DFT results

Crystal  Symmetry  Theory  Remark  Result
cementite-type Cr3C  -  DFT-r2SCAN  -  magnetic moment 0.03 μB per formula unit
CsPaO3  P63/mmc  r2SCAN+rVV10  -  magnetic moment 0.00 μB/formula unit
monoclinic AgCrSTe  No. 8  HSEsol  another spin order may be lower  net magnetic moment 3.0 μB per formula unit
tetragonal BaSrAlO2(BO3)  No. 100  DFT-r2SCAN  -  magnetic moment 0.00 μB/formula unit
DyBO3  C2/c  DFT-r2SCAN  4f moments left out  total spin moment per formula unit 0.00 μB
orthorhombic Eu2Bi3  No. 71  DFT-r2SCAN  another spin order may be lower  total spin moment per formula unit 13.73 μB
rhombohedral Nb6MoPd  No. 166  r2SCAN+rVV10  -  total spin moment 0.00 μB per formula unit
La5Ge2Se2  P-3m1  r2SCAN+D4  the magnetic order is undecided  net magnetic moment 1.70 μB/formula unit
CsCl-type LuAu  -  DFT-r2SCAN  -  net magnetisation 0.00 μB per formula unit
tetragonal ThAsSe  No. 129  r2SCAN+rVV10  -  net moment 0.00 μB/formula unit
tetragonal Tl3Ag2Te6  No. 139  r2SCAN+rVV10  -  total magnetic moment per formula unit 0.00 μB
CuZnAsO4  R3  r2SCAN+U  -  total magnetic moment 0.00 μB/formula unit